Ba3As2P [P-62m] by r²SCAN and r²SCAN+rVV10 => largest linear electro-optic coefficient 0.01 pm/V, maximum electro-optic figure of merit n³r 0.19 pm/V, largest n³r divided by the dielectric constant along the field 0.02 pm/V